First-principles data

When titanium oxyfluoride (TiOF$_{2}$) (Amm2, No. 38) (element: K) is calculated with r2SCAN+U, the mean binding energy of K in the voids is 2.78 eV per atom, the mean voltage on filling with K is 2.78 V, the swelling on filling with K is 2.9 %, the K atoms taken up per formula unit is 0.33 and the energy above rivals once filled with K is 45 meV per atom.